Simulation summary

Compound	Space group	Theory	Result
β′-MoO$_3$	-	r²SCAN	volume of the unit cell 430.4 Å³; number of formula units Z 8; volume per atom 13.45 Å³
Hg$_7$S$_6$Se	R3m	Stillinger-Weber (force field)	conventional cell volume (hexagonal axes) 1072 Å³; number of formula units Z 3; volume per atom 25.53 Å³
Co$_3$Fe$_2$Ni	Pmm2	PET-OMat-S (machine-learned potential)	cell volume V (6 atoms) 66.72 Å³
La$_2$CuMnS$_5$	Cmc2$_1$	r²SCAN	volume of the conventional unit cell 750.2 Å³; number of atoms in the cell 36
Mg3CdSe2Te2	R3m	PBEsol	unit cell volume (hexagonal axes) 720.3 Å³; number of formula units Z 3
LiFePO4	Pnma	r²SCAN	unit cell volume 288.1 Å³; number of atoms in the cell 28
VCo$_4$Si$_5$	P3m1	PBEsol	volume of the unit cell 125.9 Å³; number of formula units Z 1; volume per atom 12.59 Å³
Hf$_7$TiO$_{16}$	P1	r2SCANh	unit cell volume 262.6 Å³; number of atoms in the cell 24
Y$_3$Pt$_4$In$_4$	Immm	PBE	unit cell volume (Z = 2) 486.9 Å³
CdPb2HgS3Se	Pm	PBEsol	conventional cell volume 235.7 Å³; number of formula units Z 1
Ag$_2$CuBiO$_4$	P1	PBEsol	volume of the unit cell (8 atoms) 116.8 Å³
Na$_2$SiS$_3$	Cmc2$_1$	PET-MAD-S 1.6 (machine-learned potential)	volume of the unit cell (Z = 4) 571.0 Å³; volume per atom 23.79 Å³
Li$_2$BiNbO$_6$	R3	PBE	volume of the conventional unit cell (hexagonal axes, Z = 3) 342.2 Å³
LiBa$_2$(BO$_3$)F$_2$	Pmc2$_1$	r²SCAN	unit-cell volume (Z = 2) 248.8 Å³
CaTi$_2$Ga$_4$	I4/mmm	r2SCAN+SOC	cell volume V 248.1 Å³; number of formula units Z 2
B1 SrO	-	MACE-MPA-0 (a learned potential that was trained on PBE), at its own relaxed structure and not DFT's	unit-cell volume (8 atoms) 140.3 Å³
CuAlTe2	R3m	rev-vdW-DF2	cell volume V (hexagonal axes, Z = 3) 343.1 Å³
MgTl$_2$SiTe$_4$	I$\bar{4}$2m	PBEsol	unit-cell volume (16 atoms) 482.6 Å³
TlIrI$_6$	R$\bar{3}$	rev-vdW-DF2	volume of the conventional unit cell (hexagonal axes, 24 atoms) 865.2 Å³
Nb3Mo5	Im-3m	mBEEF	unit-cell volume 257.2 Å³; number of formula units Z 2
PbSnSe$_2$	R$\bar{3}$m	r²SCAN	unit cell volume (hexagonal axes, Z = 3) 338.6 Å³; volume per atom 28.21 Å³
YScAgZn	F-43m	PBEsol	volume of the conventional unit cell (Z = 4) 331.0 Å³; volume per atom 20.69 Å³
RhTe	F$\bar{4}$3m	PBEsol	volume of the conventional unit cell 198.0 Å³; number of formula units Z 4
LiNaNb$_2$Se$_6$	Amm2	PBEsol	cell volume V (20 atoms) 637.2 Å³; volume per atom 31.86 Å³